* NiMoO₅P in #15: r2SCAN+U total magnetic moment per formula unit 0.00 μB
* GaZn₄Pt₅Ba₆K₂CsC₁₂ in #187: r2SCAN+rVV10 total magnetic moment per formula unit 0.00 μB
* Sn₂Sr₅Ge in #127: r2SCAN total magnetic moment per formula unit 0.00 μB
* BiGaB₂O₆ in #167: r2SCAN total magnetic moment per formula unit 0.00 μB